DFT-r2SCAN gives HgZr<sub>3</sub>N (Pm-3m, cubic) a unit cell volume of 90.10 Å³, a number of atoms in the cell of 5 and a volume per atom of 18.02 Å³.
DFT-PBE gives HgAuGe<sub>8</sub> (C222, orthorhombic) a unit cell volume of 409.6 Å³ and a number of formula units Z of 2.
DFT-PBEsol gives Sn5Ge10Pb (P3m1) a unit cell volume of 439.1 Å³, a number of formula units Z of 1 and a volume per atom of 27.44 Å³.
DFT-PBEsol predicts that AlCuNiMo (F-43m, cubic) has a unit cell volume of 205.4 Å³ and a number of formula units Z of 4.
PET-OMat-S (machine-learned potential) gives ordered PdGe<sub>0.5</sub>Si<sub>0.5</sub> (Pmn2<sub>1</sub>, orthorhombic) a unit cell volume of 126.7 Å³ and a number of atoms in the cell of 8.
DFT-r2SCAN predicts that BiPtSb (P2<sub>1</sub>3, cubic) has a unit cell volume (12 atoms) of 292.4 Å³ and a volume per atom of 24.37 Å³.
DFT-r2SCAN predicts that YNaS<sub>2</sub> (R-3m, rhombohedral) has a unit cell volume (hexagonal axes) of 271.9 Å³ and a number of atoms in the cell of 12.
DFT-HSE06 gives LiMgAlMo3O12 (Pna21) a unit cell volume of 1094 Å³ and a number of atoms in the cell of 72.
DFT-r2SCAN predicts that MgZn2F6 (P-31m) has a unit cell volume of 99.81 Å³ and a number of formula units Z of 1.
DFT-r2SCAN gives CoVZr (Imma, orthorhombic) a unit cell volume of 179.2 Å³ and a number of atoms in the cell of 12.
DFT (LDA) predicts that Cd<sub>5</sub>S<sub>3</sub>SeTe (Imm2, orthorhombic) has a unit cell volume of 533.8 Å³ and a number of formula units Z of 2.
rev-vdW-DF2 gives Al<sub>3</sub>InPSb<sub>3</sub> (R3m, rhombohedral) a unit cell volume (hexagonal axes) of 695.3 Å³ and a number of formula units Z of 3.
AM05 gives alpha-Mo<sub>3</sub>Bi<sub>2</sub>O<sub>12</sub> a unit cell volume of 969.0 Å³ and a number of atoms in the cell of 68.
DFT-PBEsol predicts that PdCaF<sub>5</sub> (Immm, orthorhombic) has a unit cell volume (14 atoms) of 215.7 Å³.
rev-vdW-DF2 gives Cu<sub>3</sub>Ra<sub>2</sub>O<sub>4</sub>Br<sub>2</sub> (I4/mmm, tetragonal) a unit cell volume of 483.8 Å³ and a number of atoms in the cell of 22.
DFT-r2SCAN predicts that Sr2Ag3ZnGe4 (P-4m2) has a unit cell volume of 213.9 Å³, a number of atoms in the cell of 10 and a volume per atom of 21.39 Å³.
DFT-r2SCAN predicts that monoclinic Na4ScO2F3 (C2/m) has a unit cell volume of 238.0 Å³ and a number of atoms in the cell of 20.
DFT (LDA) gives CdCu<sub>2</sub>SiSeSTe<sub>2</sub> (P1, triclinic) a unit cell volume (8 atoms) of 185.5 Å³ and a volume per atom of 23.19 Å³.
r2SCAN-L predicts that Cu<sub>3</sub>RuY<sub>4</sub> (P4/mmm, tetragonal) has a unit cell volume (Z = 1) of 164.8 Å³.
DFT-r2SCAN predicts that OsMn (Pm-3m, cubic) has a unit cell volume (Z = 1) of 26.90 Å³.
mBEEF predicts that Sc<sub>2</sub>SbSe (R3m, rhombohedral) has a unit cell volume (hexagonal axes, Z = 3) of 279.4 Å³.
mBEEF gives AlW (Fd-3m, cubic) a unit cell volume (Z = 8) of 235.4 Å³ and a volume per atom of 14.71 Å³.
DFT-PBEsol predicts that Li<sub>8</sub>Se<sub>3</sub>S (Pm-3m, cubic) has a unit cell volume of 202.7 Å³ and a number of formula units Z of 1.
MACE-MPA-0 (machine-learned potential) gives NiAs-type AlAs a unit cell volume of 74.21 Å³ and a number of atoms in the cell of 4.
DFT-PBE gives UO<sub>5</sub>Se (P2<sub>1</sub>/m, monoclinic) a unit cell volume of 237.9 Å³, a number of atoms in the cell of 14 and a volume per atom of 16.99 Å³.
MACE-MPA-0 (machine-learned potential) gives KTiO3 (P4mm) a unit cell volume (5 atoms) of 77.82 Å³.
PET-MAD-S 1.6 (machine-learned potential) predicts that In2Al3P5 (R3m) has a unit cell volume (hexagonal axes) of 676.1 Å³ and a number of atoms in the cell of 30.
PET-OMat-S (machine-learned potential) gives Ca<sub>4</sub>RbAsO<sub>3</sub> (P-6m2, hexagonal) a unit cell volume of 225.8 Å³ and a number of formula units Z of 1.
DFT-r2SCAN predicts that Li2Ga2S2TeSe (C2) has a unit cell volume of 368.1 Å³ and a number of formula units Z of 2.
TM predicts that SnIn<sub>2</sub>ZnN<sub>4</sub> (I-4, tetragonal) has a unit cell volume (Z = 2) of 233.2 Å³.
DFT-r2SCAN predicts that PbHg3ZnTe5 (R3m) has a unit cell volume (hexagonal axes) of 1087 Å³, a number of atoms in the cell of 30 and a volume per atom of 36.22 Å³.
DFT-PBE predicts that ordered Si<sub>0.5</sub>Ge<sub>0.5</sub> (P3m1, trigonal) has a unit cell volume (8 atoms) of 176.7 Å³.